Calculated properties

Calculations on sodium nickel dioxide (NaNiO$_2$) in C2/c, monoclinic with r²SCAN yield an enthalpy of formation of -1.39 eV per atom.
With r²SCAN, we obtain for Cr3Co13 in Amm2 a NN Co–Co separation of 2.43 Å and a NN Cr–Cr separation of 2.45 Å.